{"formula": "monoclinic AsFHfO₄", "sg": "C2/m", "xc": "r2SCAN", "phonon contribution to the Helmholtz free energy (T = 50 K) [meV atom⁻¹]": 73, "phonon contribution to the Helmholtz free energy (T = 100 K) [meV atom⁻¹]": 71, "phonon contribution to the Helmholtz free energy (T = 200 K) [meV atom⁻¹]": 62, "phonon contribution to the Helmholtz free energy (T = 298 K) [meV atom⁻¹]": 45, "phonon contribution to the Helmholtz free energy (T = 600 K) [meV atom⁻¹]": -40, "phonon contribution to the Helmholtz free energy (T = 1000 K) [meV atom⁻¹]": -208}
{"formula": "SrHfF6", "sg": "P21/c", "xc": "r2SCAN", "phonon contribution to the Helmholtz free energy (T = 50 K) [meV atom⁻¹]": 47, "phonon contribution to the Helmholtz free energy (T = 100 K) [meV atom⁻¹]": 43, "phonon contribution to the Helmholtz free energy (T = 200 K) [meV atom⁻¹]": 28, "phonon contribution to the Helmholtz free energy (T = 298 K) [meV atom⁻¹]": 3, "phonon contribution to the Helmholtz free energy (T = 600 K) [meV atom⁻¹]": -113, "phonon contribution to the Helmholtz free energy (T = 1000 K) [meV atom⁻¹]": -324}
{"formula": "tetragonal Pt₈V", "sg": "I4/mmm", "xc": "r2SCAN", "phonon contribution to the Helmholtz free energy (T = 50 K) [meV atom⁻¹]": 23, "phonon contribution to the Helmholtz free energy (T = 100 K) [meV atom⁻¹]": 18, "phonon contribution to the Helmholtz free energy (T = 200 K) [meV atom⁻¹]": -5, "phonon contribution to the Helmholtz free energy (T = 298 K) [meV atom⁻¹]": -41, "phonon contribution to the Helmholtz free energy (T = 600 K) [meV atom⁻¹]": -192, "phonon contribution to the Helmholtz free energy (T = 1000 K) [meV atom⁻¹]": -453}
{"formula": "δ-NbNi₃", "xc": "r2SCAN", "phonon contribution to the Helmholtz free energy (T = 50 K) [meV atom⁻¹]": 36, "phonon contribution to the Helmholtz free energy (T = 100 K) [meV atom⁻¹]": 34, "phonon contribution to the Helmholtz free energy (T = 200 K) [meV atom⁻¹]": 19, "phonon contribution to the Helmholtz free energy (T = 298 K) [meV atom⁻¹]": -5, "phonon contribution to the Helmholtz free energy (T = 600 K) [meV atom⁻¹]": -124, "phonon contribution to the Helmholtz free energy (T = 1000 K) [meV atom⁻¹]": -340}
{"formula": "face-centered cubic Rh", "xc": "r2SCAN", "phonon contribution to the Helmholtz free energy (T = 50 K) [meV atom⁻¹]": 32, "phonon contribution to the Helmholtz free energy (T = 100 K) [meV atom⁻¹]": 29, "phonon contribution to the Helmholtz free energy (T = 200 K) [meV atom⁻¹]": 13, "phonon contribution to the Helmholtz free energy (T = 298 K) [meV atom⁻¹]": -15, "phonon contribution to the Helmholtz free energy (T = 600 K) [meV atom⁻¹]": -142, "phonon contribution to the Helmholtz free energy (T = 1000 K) [meV atom⁻¹]": -370}
{"formula": "cubic Be₃Te₄Zn", "sg": "P4̄3m", "xc": "r2SCAN", "phonon contribution to the Helmholtz free energy (T = 50 K) [meV atom⁻¹]": 43, "phonon contribution to the Helmholtz free energy (T = 100 K) [meV atom⁻¹]": 39, "phonon contribution to the Helmholtz free energy (T = 200 K) [meV atom⁻¹]": 22, "phonon contribution to the Helmholtz free energy (T = 298 K) [meV atom⁻¹]": -4, "phonon contribution to the Helmholtz free energy (T = 600 K) [meV atom⁻¹]": -126, "phonon contribution to the Helmholtz free energy (T = 1000 K) [meV atom⁻¹]": -345}
{"formula": "columbite-type O₆V₂Zn", "xc": "r2SCAN", "phonon contribution to the Helmholtz free energy (T = 50 K) [meV atom⁻¹]": 74, "phonon contribution to the Helmholtz free energy (T = 100 K) [meV atom⁻¹]": 73, "phonon contribution to the Helmholtz free energy (T = 200 K) [meV atom⁻¹]": 66, "phonon contribution to the Helmholtz free energy (T = 298 K) [meV atom⁻¹]": 52, "phonon contribution to the Helmholtz free energy (T = 600 K) [meV atom⁻¹]": -25, "phonon contribution to the Helmholtz free energy (T = 1000 K) [meV atom⁻¹]": -182}
{"formula": "trigonal Dy₂O₂S", "sg": "P3̄m1", "xc": "r2SCAN", "phonon contribution to the Helmholtz free energy (T = 50 K) [meV atom⁻¹]": 51, "phonon contribution to the Helmholtz free energy (T = 100 K) [meV atom⁻¹]": 49, "phonon contribution to the Helmholtz free energy (T = 200 K) [meV atom⁻¹]": 37, "phonon contribution to the Helmholtz free energy (T = 298 K) [meV atom⁻¹]": 16, "phonon contribution to the Helmholtz free energy (T = 600 K) [meV atom⁻¹]": -87, "phonon contribution to the Helmholtz free energy (T = 1000 K) [meV atom⁻¹]": -281}
{"formula": "monoclinic Ag₂SeTe₃Y₂", "sg": "Cm", "xc": "r²SCAN+rVV10", "phonon contribution to the Helmholtz free energy (T = 50 K) [meV atom⁻¹]": 18, "phonon contribution to the Helmholtz free energy (T = 100 K) [meV atom⁻¹]": 10, "phonon contribution to the Helmholtz free energy (T = 200 K) [meV atom⁻¹]": -20, "phonon contribution to the Helmholtz free energy (T = 298 K) [meV atom⁻¹]": -62, "phonon contribution to the Helmholtz free energy (T = 600 K) [meV atom⁻¹]": -234, "phonon contribution to the Helmholtz free energy (T = 1000 K) [meV atom⁻¹]": -523}
{"formula": "Cs6K3GaSb4", "sg": "P63/mmc", "xc": "r²SCAN+rVV10", "phonon contribution to the Helmholtz free energy (T = 50 K) [meV atom⁻¹]": 11, "phonon contribution to the Helmholtz free energy (T = 100 K) [meV atom⁻¹]": 1, "phonon contribution to the Helmholtz free energy (T = 200 K) [meV atom⁻¹]": -37, "phonon contribution to the Helmholtz free energy (T = 298 K) [meV atom⁻¹]": -87, "phonon contribution to the Helmholtz free energy (T = 600 K) [meV atom⁻¹]": -284, "phonon contribution to the Helmholtz free energy (T = 1000 K) [meV atom⁻¹]": -606}
{"formula": "NH4Ni(HCO2)Cl2", "sg": "C2/c", "xc": "r²SCAN+U+rVV10", "phonon contribution to the Helmholtz free energy (T = 50 K) [meV atom⁻¹]": 179, "phonon contribution to the Helmholtz free energy (T = 100 K) [meV atom⁻¹]": 178, "phonon contribution to the Helmholtz free energy (T = 200 K) [meV atom⁻¹]": 169, "phonon contribution to the Helmholtz free energy (T = 298 K) [meV atom⁻¹]": 154, "phonon contribution to the Helmholtz free energy (T = 600 K) [meV atom⁻¹]": 84, "phonon contribution to the Helmholtz free energy (T = 1000 K) [meV atom⁻¹]": -51}
{"formula": "tetragonal Ba₂GeS₁₀Sb₄", "sg": "P4₂/mbc", "xc": "r²SCAN+rVV10", "phonon contribution to the Helmholtz free energy (T = 50 K) [meV atom⁻¹]": 32, "phonon contribution to the Helmholtz free energy (T = 100 K) [meV atom⁻¹]": 27, "phonon contribution to the Helmholtz free energy (T = 200 K) [meV atom⁻¹]": 6, "phonon contribution to the Helmholtz free energy (T = 298 K) [meV atom⁻¹]": -26, "phonon contribution to the Helmholtz free energy (T = 600 K) [meV atom⁻¹]": -166, "phonon contribution to the Helmholtz free energy (T = 1000 K) [meV atom⁻¹]": -410}
{"formula": "Na3Fe2S4", "sg": "Pnma", "xc": "r2SCAN", "phonon contribution to the Helmholtz free energy (T = 50 K) [meV atom⁻¹]": 35, "phonon contribution to the Helmholtz free energy (T = 100 K) [meV atom⁻¹]": 31, "phonon contribution to the Helmholtz free energy (T = 200 K) [meV atom⁻¹]": 14, "phonon contribution to the Helmholtz free energy (T = 298 K) [meV atom⁻¹]": -14, "phonon contribution to the Helmholtz free energy (T = 600 K) [meV atom⁻¹]": -142, "phonon contribution to the Helmholtz free energy (T = 1000 K) [meV atom⁻¹]": -370}
{"formula": "tetragonal AgCuO₄V", "sg": "I4̄", "xc": "r2SCAN", "phonon contribution to the Helmholtz free energy (T = 50 K) [meV atom⁻¹]": 61, "phonon contribution to the Helmholtz free energy (T = 100 K) [meV atom⁻¹]": 58, "phonon contribution to the Helmholtz free energy (T = 200 K) [meV atom⁻¹]": 44, "phonon contribution to the Helmholtz free energy (T = 298 K) [meV atom⁻¹]": 21, "phonon contribution to the Helmholtz free energy (T = 600 K) [meV atom⁻¹]": -83, "phonon contribution to the Helmholtz free energy (T = 1000 K) [meV atom⁻¹]": -278}
{"formula": "cubic AlBa₂O₆Ru", "sg": "Fm3̄m", "xc": "r2SCAN", "phonon contribution to the Helmholtz free energy (T = 50 K) [meV atom⁻¹]": 60, "phonon contribution to the Helmholtz free energy (T = 100 K) [meV atom⁻¹]": 59, "phonon contribution to the Helmholtz free energy (T = 200 K) [meV atom⁻¹]": 50, "phonon contribution to the Helmholtz free energy (T = 298 K) [meV atom⁻¹]": 34, "phonon contribution to the Helmholtz free energy (T = 600 K) [meV atom⁻¹]": -55, "phonon contribution to the Helmholtz free energy (T = 1000 K) [meV atom⁻¹]": -229}
{"formula": "MnP-type PRu", "xc": "r2SCAN", "phonon contribution to the Helmholtz free energy (T = 50 K) [meV atom⁻¹]": 46, "phonon contribution to the Helmholtz free energy (T = 100 K) [meV atom⁻¹]": 44, "phonon contribution to the Helmholtz free energy (T = 200 K) [meV atom⁻¹]": 31, "phonon contribution to the Helmholtz free energy (T = 298 K) [meV atom⁻¹]": 9, "phonon contribution to the Helmholtz free energy (T = 600 K) [meV atom⁻¹]": -100, "phonon contribution to the Helmholtz free energy (T = 1000 K) [meV atom⁻¹]": -301}
{"formula": "Pb2CrO5", "sg": "C2/m", "xc": "r2SCAN", "phonon contribution to the Helmholtz free energy (T = 50 K) [meV atom⁻¹]": 58, "phonon contribution to the Helmholtz free energy (T = 100 K) [meV atom⁻¹]": 53, "phonon contribution to the Helmholtz free energy (T = 200 K) [meV atom⁻¹]": 36, "phonon contribution to the Helmholtz free energy (T = 298 K) [meV atom⁻¹]": 9, "phonon contribution to the Helmholtz free energy (T = 600 K) [meV atom⁻¹]": -108, "phonon contribution to the Helmholtz free energy (T = 1000 K) [meV atom⁻¹]": -319}